With HSE06, we obtain for Cl2 Ga1 H2 Sb1 (space group Imm2, #44) a calculated band gap of 3.10 eV. Calculations on C1 Gd2 O1 (space group I4<sub>1</sub>/amd, #141) with PBE yield a calculated band gap of 0.00 eV. With revPBE, we obtain for Al1 Ga2 N4 Sc1 (space group Pm, #6) ([010] axis strained uniaxially by -1%) (remark: doubtful) a hole conductivity effective mass (directional harmonic mean) of 0.594 m₀. Calculations on CaBeO2 (space group P3121) (compare: mixture) with RPBE yield a RPBE equilibrium volume of 11.07 Å3/atom and a RPBE formation energy of -2.637 eV per atom. Calculations on BaSrThO4 (space group Pmc21) with r2SCAN yield a crystallographic density D<sub>x</sub> of 6.79 g/cm³, a formation energy with respect to competing phases of 24 meV per atom and an atomisation energy per atom of 6.44 eV per atom. Calculations on RbB2F7 (space group Cm) with HSE06 yield a calculated smallest direct gap of 10.20 eV. Calculations on Gd2FeOs3 (space group R-3m) with r2SCAN yield a crystallographic density D<sub>x</sub> of 14.66 g/cm³, a formation energy with respect to competing phases of 2 meV per atom, an atomisation energy per atom of 6.41 eV per atom and a total DOS at the Fermi energy of 0.68 per eV per atom. In the lab, RbF (Fm-3m) shows an electronic permittivity of 1.95 (square of refractive index, labelled sodium D line). Calculations on rocksalt rubidium fluoride with r2SCAN yield a high-frequency dielectric constant ε<sub>∞</sub> (r2SCAN) of 2.06. Calculations on Ni2 Sc1 Si2 (space group I4/mmm, #139) with PBE yield a smallest principal value of the plasma frequency tensor of 4.29 eV, an ω<sub>p</sub> (maximum over directions) of 5.97 eV, a √⟨v_F²⟩ of 4.26 10⁵ m/s, a resistivity–mean free path product of 9.3 10⁻¹⁶ Ω m², a (ρλ)_min (best transport axis) of 6.7 10⁻¹⁶ Ω m² and a product of bulk resistivity and mean free path along the least favourable axis of 11.5 10⁻¹⁶ Ω m². Calculations on Li<sub>5</sub>NbSi<sub>2</sub>O<sub>9</sub>·H<sub>2</sub>O (space group P1, #1) with r2SCAN yield a net magnetic moment μ of 0.00 Bohr magnetons per atom. With r2SCAN, we obtain for Cd1 In1 Li1 Mg1 (space group I-4m2, #119) a net magnetic moment μ of 0.00 Bohr magnetons per atom. Calculations on Ca1 Pd2 Sr2 (space group R-3, #148) with r2SCAN yield a V/N of 29.3 Å3/atom.